RhPt2Zn (C2/m) by r2SCAN+rVV10+SOC => unit cell volume (Z = 2) 113.4 Å³
orthorhombic H1 Nb2 (#21) by r²SCAN => cell volume V 78.31 Å³, number of atoms in the cell 6
gamma′-GaNi₃ by PBEsol => volume of the unit cell 44.25 Å³, number of atoms in the cell 4
trigonal O8 Ra1 V2 Zr1 (#164) by r²SCAN => unit cell volume (12 atoms) 207.4 Å³
antifluorite Li₂O by PBE+D3(BJ) => unit-cell volume (Z = 4) 94.35 Å³, volume per atom 7.863 Å³
Rb2AgNbS4 (Fddd) by HSEsol => volume of the conventional unit cell (Z = 8) 1867 Å³
monoclinic Au2 Sc3 Zn4 (#12) by PBEsol+D3(BJ)-ATM => cell volume 297.4 Å³, number of formula units Z 2, volume per atom 16.52 Å³
monoclinic Cl4 Fe2 Mg1 Te1 (#5) by r2SCAN+U => unit-cell volume 377.0 Å³, number of formula units Z 2, volume per atom 23.56 Å³
monoclinic Cu2 Na2 Se4 Th1 (#12) by r²SCAN => volume of the conventional unit cell 420.7 Å³, number of formula units Z 2
monoclinic Ca1 Nb4 O8 (#8) by HSE06 => cell volume V (Z = 6) 950.8 Å³
Y2Se2Te (Immm) by PET-OMAD-S (machine-learned potential) => conventional cell volume 307.1 Å³, number of formula units Z 2, volume per atom 30.71 Å³
monoclinic Ca1 Mg1 Se8 Sn2 Zn2 (#5) by PET-MAD-S 1.6 (machine-learned potential) => unit cell volume 804.2 Å³, number of formula units Z 2, volume per atom 28.72 Å³
cubic Ga1 Ge1 Li1 (#216) by PBEsol => unit cell volume (Z = 4) 209.3 Å³, volume per atom 17.45 Å³
zincblende ZnTe by r2SCAN+rVV10, at 300 K with vibrations => cell volume 226.9 Å³, number of atoms in the cell 8
tetragonal Mo1 V7 (#139) by PBEsol => unit cell volume 211.1 Å³, number of atoms in the cell 16, volume per atom 13.19 Å³
tetragonal Ga2 Ni2 Ti1 (#139) by PBE => unit cell volume 139.1 Å³, number of atoms in the cell 10